[r2SCAN+DMFT at 600 K with a fixed double counting] Li2Fe3Si3 (P4/nmm), double counting: fixed, bands: r2scan, kelvin: 600: share of the density of states projected onto magnetic ions at the poorer gap edge in dynamical mean-field theory (0 if there is no gap or a wide band sets it) = 0.00 %
[RPBE] Rb₂SnAs₂(010) surface (Ibam, no. 72) (remark: relaxed again to a volume 13% larger than its try's): RPBE adsorption energy of O = 0.51 eV, energy of adsorption of CO (GGA-RPBE) = -0.13 eV, O adsorption energy minus CO adsorption energy (RPBE) = 0.64 eV
[MACE-MPA-0 (machine-learned potential)] Cd4SSe2Te (R3m), +1% biaxial strain in the (10-10) plane: ΔE vs. the undeformed cell = 1.125 meV/atom, ⟨σ_∥⟩ (tension positive) = 0.585 GPa
[PET-MAD-S 1.6 (machine-learned potential)] Ca₃PbF₈ (Pm3̄m, no. 221): aggregate shear-wave velocity V_S = 2.858 km s⁻¹, θ_D from the mean sound velocity = 390.0 K
[r2SCAN+rVV10] RaCeAgSe3 (Cmcm): VBM-referenced center of mass of the occupied Se 4p partial DOS = -2.89 eV
[r²SCAN] Pd₆AuAl₂ (C2/m, no. 12): R at λ = 450 nm = 55 %, R at λ = 550 nm = 60 %, R at λ = 633 nm = 61 %, R at λ = 650 nm = 62 %
[r2SCAN + spin-orbit coupling] MgTi2CrIr2Al2 (P-4m2): Al orbital moment for magnetization along the b axis = 0.003 μB, m_orb(Al) for M ∥ c = 0.002 μB
[r2SCAN + spin-orbit coupling] FeNi (Pmma, no. 51): m_orb(Ni) for M ∥ c = 0.043 μB, local orbital moment on Ni for spin quantisation along the a axis = 0.042 μB
[PBEsol] SrAg₂GeS₄ (Pmn2₁, no. 31): hole effective mass (harmonic mean over directions) = 0.897 m0
[r²SCAN] Lu₂CN₂O₂ (P6₃/mmc, no. 194): lowest zone-center optical phonon frequency (negative if imaginary) = 15.16 1/cm, relative permittivity ε_r (electronic contribution, averaged over directions) = 3.915, mean long-wavelength refractive index = 1.979, n_e − n_o = 0.301
[r2SCAN+U] SrWF₅ (C2/c, no. 15): rms atomic displacement of strontium per Cartesian direction at 298 K = 0.097 angstrom, rms atomic displacement of tungsten per Cartesian direction at 298 K = 0.087 angstrom, rms atomic displacement of fluorine per Cartesian direction at 298 K = 0.173 angstrom
[HSE06] SrCa7Mn7TiO24 (R3m): calculated VBM–CBM gap = 1.98 eV
[r2SCAN+rVV10] Hf2Si3Bi2 (I4/mmm): net spin moment = 0.00 μB/atom
[MACE-MPA-0+D3(BJ) (machine-learned potential)] RbCdIrCl₆ (P312, no. 149): incompressibility = 16 GPa
[r²SCAN] RbK2PtO2 (Pnnm): average Rb Bader charge = 0.81 e, average K Bader charge = 0.80 e, average Pt Bader charge = -0.04 e, average O Bader charge = -1.18 e
[r²SCAN] Sm₃CoGaS₇ (P6₃, no. 173) (remark: 4f levels left out): calculated minimum direct band gap = 0.75 eV